According to r2SCAN+rVV10, ThMo2Ge2C (space group P4/mbm) has a bulk modulus of 173 GPa. According to DFT (r2SCAN), HfZr5C6 (space group C2/m) has a bulk modulus of 233 GPa. At the DFT (PBEsol) level, BaNi3 (space group R-3m) shows a bulk modulus of 81 GPa. At the DFT (PBEsol) level, HfNb2VC4 (space group P4/mmm) shows a bulk modulus of 297 GPa. According to DFT (r2SCAN), Sr2GaAlS5 (space group Cmc21) has a bulk modulus of 53 GPa. According to r2SCAN+rVV10, Ba2AuBi2 (space group C2/m) has a bulk modulus of 35 GPa. At the DFT (r2SCAN) level, Hf5N4 (space group I4/m) shows a bulk modulus of 241 GPa. According to r2SCAN+rVV10, silver(I) tricyanomethanide (AgC4N3) (space group Ima2) has a bulk modulus of 29 GPa.